Formula; Method; Remark; Valence offset (film less substrate) [eV]; Conduction offset (film less substrate) [eV]
P-4m2 AlInP2(112) [zincblende (110)] on I-42d ZnSnAs2(110), fit 3; r²SCAN+rVV10 with dielectric-dependent hybrid r²SCAN band edges; not checked against measurements; -0.92; 0.83
orthorhombic Au₂O₃(110)/PuBr3-type DyCl₃(010) heterointerface; r²SCAN+rVV10 with HSE06 band edges; 4f levels left out; 1.12; -1.17
F-43m AlSb(110) on I4mm BaSrTi2O6(100) [perovskite (110)]; r²SCAN+rVV10 with HSE06 band edges; -; 2.84; 1.09
chalcopyrite CuAlTe₂(110)/tetragonal CuInSe₂(110) heterointerface, fit 3; r²SCAN+rVV10 with HSE06 band edges; this method missed its lab check; 0.16; 1.53
cubic CdSe(110)/tetragonal CdSnP₂(101) heterointerface; r²SCAN+rVV10 with HSE06 band edges; -; -0.26; -0.07
orthorhombic RuAs₂(010)/tetragonal SrAu₂O₄(100) heterointerface; r²SCAN+rVV10 with HSE06 band edges; -; 1.20; -0.93
hexagonal WS₂(0001)/rhombohedral KTbS₂(0001) heterointerface; r²SCAN+rVV10 with HSE06 band edges; 4f levels left out; -0.68; -2.31
orthorhombic BeSiN₂(010)/orthorhombic Sr₂Ge(100) heterointerface; r²SCAN+rVV10 with HSE06 band edges; -; -3.32; 2.40
monoclinic Ba₃As₁₄(001)/monoclinic MgWO₄(010) heterointerface; r²SCAN+rVV10 with HSE06 band edges; -; 1.50; -1.56
cubic SrTiO₃(110)/rhombohedral RbTbS₂(0001) heterointerface; r²SCAN+rVV10 with HSE06 band edges; 4f levels left out; -2.88; -2.67
cubic ScAuSn(110)/cubic BaO(100) heterointerface; r²SCAN+rVV10 with HSE06 band edges; -; 2.64; -0.433
tetragonal BaS₃(001)/cubic RbH(100) heterointerface; r²SCAN+rVV10 with HSE06 band edges; -; -1.76; -3.21
InSe(0001) (P6₃/mmc)/rhombohedral CdCl₂(0001) heterointerface; r²SCAN+rVV10 with HSE06 band edges; -; 3.21; -0.534
cubic MnS(100)/tetragonal AgInSe₂(110) heterointerface; r²SCAN+rVV10 with HSE06 band edges; -; -0.0362; 1.90
cubic LiBr(100)/cubic CdSe(100) heterointerface; r²SCAN+rVV10 with HSE06 band edges; -; -1.79; 2.95
cubic ZnS(110)/tetragonal Si₃Ge(112) [diamond structure (110)] heterointerface, fit 4; HSE06; this method missed its lab check; -1.99; 0.57